{"compound": "ordered MgTe0.8S0.2", "space_group": "I-4m2", "method": "r2SCAN+rVV10", "V/N [Å³/atom]": 30.8}
{"compound": "La2TiCo16", "space_group": "R3m", "method": "r2SCAN", "V/N [Å³/atom]": 13.4}
{"compound": "Bi2 Pd5 Sr1", "space_group": "Immm", "method": "MACE-MPA-0 (machine-learned potential)", "V/N [Å³/atom]": 21.9}
{"compound": "Au1 Cu1 Zn5", "space_group": "Imma", "method": "r2SCAN", "V/N [Å³/atom]": 14.9}
{"compound": "Ac1 Hg1 I1 O6", "space_group": "P312", "system": "+1.5% biaxial strain parallel to (0001)", "method": "r2SCAN+D3(BJ)", "V/N [Å³/atom]": 15.7}
{"compound": "Rh2 Sc1 Te2 Yb1", "space_group": "P-4m2", "method": "r2SCAN", "V/N [Å³/atom]": 21.6}
{"compound": "Ca1 Mo1 O8 Tl2 W1", "space_group": "R3m", "method": "PET-OMAD-S (machine-learned potential)", "V/N [Å³/atom]": 16.8}
{"compound": "BaSrMnZn2As2O2", "space_group": "I4mm", "system": "+1% biaxial strain in the (001) plane", "method": "PBEsol", "V/N [Å³/atom]": 17.9}